Calculated properties

## Pb2CdSnS4 [Pmm2]
r2SCAN results
cell volume (8 atoms): 196.3 Å³
volume per atom: 24.53 Å³

## ordered CuIn0.5Al0.5O2 [P-3m1]
MACE-MPA-0 (machine-learned potential) results
cell volume: 98.16 Å³
number of atoms in the cell: 8

## MoSeTe [P3m1]
rev-vdW-DF2 results
cell volume: 273.9 Å³
number of formula units Z: 4

## BiLaGeO5 [Pbca]
r2SCAN results
cell volume: 994.6 Å³
number of atoms in the cell: 64